At the r2SCAN meta-GGA level, V2MoSn in P4/mmm shows an energy of formation of -0.04 eV per atom.

At the r2SCAN+rVV10 level, BeNiHfS4 in P3m1 shows an energy of formation of -1.23 eV per atom.

According to r2SCAN meta-GGA, trigonal Rb3Ac(AsO4)2 in P-3m1, trigonal has an energy of formation of -2.18 eV per atom.

At the DFT-LDA level, alpha-germanium monotelluride in R3m, rhombohedral shows an energy of formation of -0.09 eV per atom. Experimentally, it has a formation enthalpy of -7.8 kcal/mol (298 K).